Calculations on the niobium zinc boride NbZnB (space group Cmcm, orthorhombic) with r2SCAN yield a magnetic moment of 0.00 μB per formula unit.

Calculations on intermetallic Ta4Rh9Pt7 (space group Pm, monoclinic) with r2SCAN yield a magnetic moment of 2.90 μB per formula unit.

Calculations on tribarium silicate (space group P-43m, cubic) with HSE06 yield a magnetic moment of 0.00 μB per formula unit.

With revPBE, we obtain for intermetallic MnOsCoNi5 (space group Pmm2, orthorhombic) (remark: another spin order may be lower) a magnetic moment of 6.66 μB per formula unit.

With r2SCAN, we obtain for the cobalt titanium niobium sulfide CoTiNb2S6 (space group P6322, hexagonal) a magnetic moment of 1.40 μB per formula unit.

With r2SCAN, we obtain for the cesium niobium sulfide CsNb2S4 (space group Pmm2, orthorhombic) a magnetic moment of 0.00 μB per formula unit.

With r2SCAN+rVV10, we obtain for BiRuF7 (space group Pnnm) a magnetic moment of 0.00 μB per formula unit.

Calculations on the beryllium antimonide BeSb2 (space group P-3m1, trigonal) with r2SCAN+rVV10 yield a magnetic moment of 0.00 μB per formula unit.

With HSE06+D3, we obtain for Y2Te2Se (space group R-3m, rhombohedral) a magnetic moment of 0.00 μB per formula unit.

Calculations on the strontium chromium tungsten oxide Sr2CrWO6 (space group I4/m, tetragonal) with r2SCAN yield a magnetic moment of 2.0 μB per formula unit.

Calculations on NiFeF6 (space group R-3) with r2SCAN yield a magnetic moment of 0.00 μB per formula unit.

With HSE06, we obtain for MoCoGa (space group I4mm) (remark: other calculations of this phase find no net moment) a magnetic moment of 1.51 μB per formula unit.

With r2SCAN, we obtain for intermetallic U2Pt2Sn (space group P4/mbm, tetragonal) (remark: other calculations of this phase find no net moment) a magnetic moment of 4.51 μB per formula unit.

Calculations on the potassium copper nickel sulfide KCuNi2S4 (space group I-4m2, tetragonal) with r2SCAN yield a magnetic moment of 0.00 μB per formula unit.

Calculations on FePdMn2N (space group P4/mmm) with LDA (remark: another spin order may be lower) yield a magnetic moment of 6.75 μB per formula unit.

Calculations on BaCoCO2 (space group P4/mmm, tetragonal) with r2SCAN yield a magnetic moment of 0.46 μB per formula unit.

With r2SCAN, we obtain for ammonium lanthanum sulfate (space group P21/m, monoclinic) a magnetic moment of 0.00 μB per formula unit.

Calculations on the niobium tungsten oxide NbWO4 (space group I41md, tetragonal) with r2SCAN yield a magnetic moment of 0.00 μB per formula unit.

With PBEsol, we obtain for scandium monotelluride (space group P63/mmc, hexagonal) a magnetic moment of 0.00 μB per formula unit.

Calculations on the barium iron niobium oxide Ba3FeNb2O9 (space group P-3m1, trigonal) with r2SCAN+U yield a magnetic moment of 0.00 μB per formula unit.

With r2SCAN+rVV10, we obtain for OsI2F6 (space group P-1, triclinic) a magnetic moment of 0.00 μB per formula unit.

Calculations on ScTiSbO6 (space group P312, trigonal) with r2SCAN yield a magnetic moment of 0.00 μB per formula unit.

Calculations on Y2Pt3Al5 (space group Cmc21) with r2SCAN yield a magnetic moment of 0.00 μB per formula unit.

Calculations on intermetallic Zr2Fe3Ni (space group R-3m, rhombohedral) with r2SCAN yield a magnetic moment of 0.00 μB per formula unit.